Calculated properties

Within r2SCAN+rVV10, W$_2$CrSe$_4$Te$_2$ [No. 156] (remark: not the ground state; doubtful) is found to have a volume of the unit cell (Z = 1) of 201.4 Å³.
Within r2SCAN+rVV10, Zn$_3$InNS$_3$ [No. 160] is found to have a conventional cell volume (hexagonal axes, 24 atoms) of 437.8 Å³ and a volume per atom of 18.24 Å³.
Within PBE, BeAlB [No. 216] is found to have a unit cell volume (12 atoms) of 122.2 Å³ and a volume per atom of 10.18 Å³.
WAlO$_4$ [No. 65] was studied in mBEEF, where its unit cell volume equals 118.6 Å³ and its number of formula units Z equals 2.
InB$_3$P$_2$Sb$_2$ [No. 115] was studied in AM05, where its unit cell volume equals 142.3 Å³ and its number of formula units Z equals 1.
CrAl7 [Fm-3m] was studied in r2SCAN, where its unit-cell volume (32 atoms) equals 497.6 Å³.
Al$_2$InN$_3$ [No. 36] was studied in MACE-MPA-0 (machine-learned potential), where its volume of the conventional unit cell equals 290.7 Å³, its number of atoms in the cell equals 24 and its volume per atom equals 12.11 Å³.
Within MACE-MPA-0 (machine-learned potential), MnFe$_3$Pt$_2$Pd$_2$ [No. 47] is found to have a unit cell volume (8 atoms) of 112.9 Å³.
Within MACE-MPA-0 (machine-learned potential), Ni$_8$AuCoSn$_2$ [No. 156] is found to have a conventional cell volume of 155.6 Å³ and a number of formula units Z of 1.
YMgCd [No. 189] was studied in r2SCAN, where its volume of the unit cell (9 atoms) equals 225.4 Å³.
Within r2SCAN+D3(BJ), Hf2SnS2Se4 [Cm] is found to have a unit-cell volume of 439.6 Å³ and a number of atoms in the cell of 18.
W2MoS8O [Cmmm] was studied in PBEsol, where its unit cell volume equals 626.7 Å³ and its number of atoms in the cell equals 24.
Within PET-OMAD-S (machine-learned potential), Pb$_4$C$_3$Ge [No. 38] is found to have a cell volume of 342.3 Å³ and a number of formula units Z of 2.
Within r2SCAN, Th5CSb3 [P63/mcm] is found to have a cell volume of 486.4 Å³, a number of atoms in the cell of 18 and a volume per atom of 27.02 Å³.
Nb2GeAs3 [P-4m2] was studied in LDA, where its conventional cell volume (Z = 1) equals 100.3 Å³.
AlB$_3$N$_3$As [No. 25] was studied in revPBE+D3(BJ), where its unit cell volume equals 133.6 Å³, its number of formula units Z equals 1 and its volume per atom equals 16.69 Å³.
Within r2SCAN, FePt$_2$Cu$_2$ [No. 12] is found to have a volume of the unit cell (Z = 2) of 133.3 Å³.
NaLuPo$_2$ [No. 166] was studied in r2SCAN+rVV10, where its volume of the unit cell (hexagonal axes) equals 388.0 Å³, its number of formula units Z equals 3 and its volume per atom equals 32.33 Å³.
Li$_3$Sc$_2$PuS$_6$ [No. 12] was studied in r2SCAN, where its volume of the unit cell equals 459.4 Å³, its number of formula units Z equals 2 and its volume per atom equals 19.14 Å³.
hcp Ni [P63/mmc] was studied in r2SCAN, where its volume of the conventional unit cell equals 21.10 Å³ and its number of atoms in the cell equals 2.
Nb$_2$PtAl$_3$ [No. 166] was studied in r2SCAN, where its unit-cell volume (hexagonal axes, 18 atoms) equals 281.8 Å³ and its volume per atom equals 15.65 Å³.
Within PBEsol, ScPd2Ga [P4/mmm] is found to have a cell volume of 63.33 Å³ and a number of formula units Z of 1.
Sr$_3$Ga$_3$TaSi$_2$O$_{14}$ [No. 150] was studied in r2SCAN, where its volume of the unit cell equals 303.4 Å³ and its number of formula units Z equals 1.
Within r2SCAN, LaAcC$_4$ [No. 12] is found to have a conventional cell volume of 216.8 Å³, a number of atoms in the cell of 12 and a volume per atom of 18.07 Å³.